DFT results

formula; space group; functional; result
TiW; Cmmm; PBEsol+DMFT; electronic heat capacity coefficient γ 8.058 mJ/(mol K²)
Nb₅SiB₂; I4/mcm; r2SCAN; "energy above hull 0.0 meV/atom; cohesive energy 6.88 eV/atom; states at Fermi level 0.37 per eV per atom; unenhanced Sommerfeld coefficient 7.04 mJ/(mol K²); density 7.52 g/cm³"